Computed values

R-3m TlErS2(0001)/Pmc21 AlInN2(110) [wurtzite (10-10)]
functional: r²SCAN+rVV10 with HSE06 band edges
remark: 4f levels left out
valence band step from the substrate to the film: 1.34 eV
conduction band step from the substrate to the film: 0.637 eV

Pnma sodium magnesium fluoride (010)/P63/mmc molybdenum disulfide (0001)
functional: r²SCAN+rVV10 with HSE06 band edges
valence band step from the substrate to the film: -4.01 eV
conduction band step from the substrate to the film: 4.15 eV

Fm-3m tin telluride (110)/F-43m cadmium telluride (110)
functional: r²SCAN+rVV10 with HSE06 band edges
remark: this method missed its lab check
valence band step from the substrate to the film: 0.84 eV
conduction band step from the substrate to the film: -0.19 eV

F-43m cadmium sulfide (110)/P4/nmm AgLaOS(102)
functional: r²SCAN+rVV10 with HSE06 band edges
valence band step from the substrate to the film: -0.48 eV
conduction band step from the substrate to the film: -0.77 eV

Pnnm calcium chloride (010)/R-3m boron subphosphide (10-11), fit 2
functional: r²SCAN+rVV10 with HSE06 band edges
valence band step from the substrate to the film: -2.71 eV
conduction band step from the substrate to the film: 1.13 eV

P-4m2 InGaP2(112) [zincblende (110)]/F-43m SiGe(110), fit 2
functional: r²SCAN+rVV10 with HSE06 band edges
remark: not checked against measurements
valence band step from the substrate to the film: -0.67 eV
conduction band step from the substrate to the film: 0.11 eV

P42/mbc palladium(II) selenide (110)/P42/mnm tin dioxide (110)
functional: r²SCAN+rVV10 with HSE06 band edges
valence band step from the substrate to the film: 2.39 eV
conduction band step from the substrate to the film: 0.447 eV

Fm-3m lithium iodide (110)/I-42d copper gallium sulfide (110)
functional: r²SCAN+rVV10 with HSE06 band edges
valence band step from the substrate to the film: -1.29 eV
conduction band step from the substrate to the film: 1.49 eV

Fm-3m sodium oxide (110)/P-43m copper vanadium selenide (110)
functional: r²SCAN+rVV10 with HSE06 band edges
valence band step from the substrate to the film: -0.909 eV
conduction band step from the substrate to the film: 0.987 eV

Fm-3m strontium chloride (110)/Fm-3m zirconia(110), fit 2
functional: r²SCAN+rVV10 with HSE06 band edges
valence band step from the substrate to the film: -0.872 eV
conduction band step from the substrate to the film: 0.780 eV

P63/mmc WS2(0001) on R-3m TlBiS2(0001)
functional: r²SCAN+rVV10 with HSE06 band edges
valence band step from the substrate to the film: -0.97 eV

I-42m copper cadmium germanium selenide (001)/P4/nmm Bi2OS2(001)
functional: r²SCAN+rVV10 with HSE06 band edges
valence band step from the substrate to the film: 0.838 eV
conduction band step from the substrate to the film: 0.727 eV

I4/mmm Ba2ZnN2(001) on Fdd2 Ba3P4(010)
functional: r²SCAN+rVV10 with HSE06 band edges
valence band step from the substrate to the film: 0.561 eV
conduction band step from the substrate to the film: 0.674 eV

Fm-3m rubidium hydride (110)/Cm InGa3N4(010) [wurtzite (11-20)]
functional: r²SCAN+rVV10 with HSE06 band edges
valence band step from the substrate to the film: -0.949 eV
conduction band step from the substrate to the film: 0.765 eV

R-3m Ba3P2O8(0001)/P63/mmc molybdenum diselenide (0001)
functional: r²SCAN+rVV10 with HSE06 band edges
valence band step from the substrate to the film: -0.50 eV
conduction band step from the substrate to the film: 5.15 eV

R-3m yttrium oxyfluoride (0001)/P-3m1 lanthanum oxide (0001)
functional: r²SCAN+rVV10 with HSE06 band edges
valence band step from the substrate to the film: 0.31 eV
conduction band step from the substrate to the film: 1.70 eV

P-4m2 HgCdTe2(001) [zincblende (100)]/Pm-3m Mg3NF3(100)
functional: r²SCAN+rVV10 with HSE06 band edges
valence band step from the substrate to the film: 1.51 eV
conduction band step from the substrate to the film: -3.54 eV

P-6m2 GaSe(0001) on P4/nmm BiOF(001)
functional: r²SCAN+rVV10 with HSE06 band edges
valence band step from the substrate to the film: 2.00 eV
conduction band step from the substrate to the film: -0.420 eV

Fm-3m lead sulfide (100)/Fm-3m calcium selenide (100), fit 2
functional: r²SCAN+rVV10 with HSE06 band edges
valence band step from the substrate to the film: 0.780 eV
conduction band step from the substrate to the film: -1.62 eV

F-43m ThNiSn(110)/F-43m boron arsenide (110)
functional: r²SCAN+rVV10 with HSE06 band edges
valence band step from the substrate to the film: 0.148 eV
conduction band step from the substrate to the film: -1.37 eV

Fm-3m hafnium oxide (111)/P-3m1 GST(0001)
functional: r²SCAN+rVV10 with HSE06 band edges
valence band step from the substrate to the film: -2.79 eV
conduction band step from the substrate to the film: 2.31 eV

P-3m1 calcium iodide (0001)/P63/mmc boron nitride (0001)
functional: r²SCAN+rVV10 with HSE06 band edges
valence band step from the substrate to the film: -0.111 eV
conduction band step from the substrate to the film: -1.35 eV

Pm-3m strontium titanate (100)/P-3m1 lanthanum oxysulfide (01-11)
functional: r²SCAN+rVV10 with HSE06 band edges
valence band step from the substrate to the film: -0.71 eV
conduction band step from the substrate to the film: -1.46 eV

C2/m Sb2AsS2(20-1) on P42/nmc ZrO2(001)
functional: r²SCAN+rVV10 with HSE06 band edges
valence band step from the substrate to the film: 4.35 eV
conduction band step from the substrate to the film: -0.74 eV